{"formula": "C2SiTi", "sg": "R3m, No. 160", "xc": "DFT-PBE", "unit cell volume (hexagonal axes) [Å³]": 144.0, "number of formula units Z": 3}
{"formula": "Mn6NiRh", "sg": "P4/mmm, No. 123", "xc": "DFT-r2SCAN", "unit cell volume [Å³]": 107.4, "number of formula units Z": 1}
{"formula": "H4NdPd3", "sg": "P-4n2, No. 118", "xc": "r2SCAN+rVV10", "unit cell volume (32 atoms) [Å³]": 343.0}
{"formula": "CsCl-type AgY", "xc": "DFT-PBEsol", "unit cell volume [Å³]": 46.00, "number of formula units Z": 1}
{"formula": "SrGa12O19", "sg": "P63/mmc", "xc": "DFT-r2SCAN", "unit cell volume [Å³]": 663.0, "number of atoms in the cell": 64}
{"formula": "Zr4CoCu", "sg": "Cmmm", "xc": "HISS", "unit cell volume (Z = 2) [Å³]": 225.3}
{"formula": "IBr", "sg": "Cmcm", "xc": "r2SCAN+rVV10", "unit cell volume (Z = 4) [Å³]": 291.8}
{"formula": "Pt2Si", "sg": "P63/mmc, No. 194", "xc": "PET-OMat-S (machine-learned potential)", "unit cell volume (Z = 2) [Å³]": 91.00, "volume per atom [Å³]": 15.17}
{"formula": "OZnZr6", "sg": "P-1, No. 2", "xc": "DFT-r2SCAN", "unit cell volume [Å³]": 156.6, "number of formula units Z": 1, "volume per atom [Å³]": 19.57}
{"formula": "spinel Y2CdSe4", "sg": "Fd-3m", "xc": "MACE-MPA-0 (machine-learned potential)", "unit cell volume [Å³]": 1672, "number of formula units Z": 8}
{"formula": "Mn3O8Pd", "sg": "R-3m, No. 166", "xc": "r2SCAN+U+rVV10", "unit cell volume (hexagonal axes, Z = 3) [Å³]": 385.9}
{"formula": "C7H7BrO", "sg": "P21, No. 4", "xc": "r2SCAN+rVV10", "unit cell volume [Å³]": 335.0, "number of atoms in the cell": 32}